## MgTa2O6 (P42/mnm)
r2SCAN results
1D RMS atomic displacement (O, 0 K): 5.3 pm
1D RMS atomic displacement (O, 300 K): 7.2 pm
1D RMS atomic displacement (Mg, 0 K): 5.0 pm
1D RMS atomic displacement (Mg, 300 K): 7.2 pm
1D RMS atomic displacement (Ta, 0 K): 2.8 pm
1D RMS atomic displacement (Ta, 300 K): 6.4 pm

## orthorhombic BaErCuSe3 (Cmcm)
r2SCAN results
1D RMS atomic displacement (Cu, 0 K): 5.2 pm
1D RMS atomic displacement (Cu, 300 K): 11.9 pm
1D RMS atomic displacement (Se, 0 K): 4.2 pm
1D RMS atomic displacement (Se, 300 K): 9.2 pm
1D RMS atomic displacement (Ba, 0 K): 4.1 pm
1D RMS atomic displacement (Ba, 300 K): 10.8 pm

## monoclinic Dy2O3 (C2/m)
r2SCAN results
1D RMS atomic displacement (O, 0 K): 5.6 pm
1D RMS atomic displacement (O, 300 K): 8.3 pm
1D RMS atomic displacement (Dy, 0 K): 3.0 pm
1D RMS atomic displacement (Dy, 300 K): 6.8 pm